Simulation summary

formula & space group & method & remark & result \\
\hline
NaErSe2 & R-3m & WC & other calculations of this phase find no net moment & total spin moment 2.98 μB per formula unit \\
Zr2MoSnTe8 & #10 & DFT-PBE & another spin order may be lower & total magnetic moment per formula unit 1.07 μB \\
Li7H3O2 & I4/mmm & DFT-r2SCAN & - & net magnetic moment 0.00 μB per formula unit \\
CuSnO3 & #51 & TM & another spin order may be lower & magnetic moment 1.00 μB per formula unit \\
Rb2LuYO4 & #51 & DFT-r2SCAN & - & net moment m per formula unit 0.00 μB \\
NaS3 & C2/c & DFT-PBE & - & total spin moment per formula unit 0.00 μB \\
Mn2Fe5Pd3 & P2/m & optB86b-vdW & doubtful; another spin order may be lower & net magnetic moment 9.09 μB/formula unit \\
Ra2ThO4 & #55 & DFT-r2SCAN & - & magnetic moment 0.00 μB per formula unit \\
Ti2NiB2 & #65 & DFT-r2SCAN & the magnetic order is undecided & magnetic moment 0.00 μB/formula unit \\
ScHf7NiPd9Sn8 & R3m & DFT-r2SCAN & - & net moment m per formula unit 0.78 μB \\
YScF6 & #225 & DFT-r2SCAN & - & total magnetic moment per formula unit 0.00 μB \\
Rb2LiAgTe2 & #115 & DFT-PBE & - & magnetic moment 0.00 μB/formula unit \\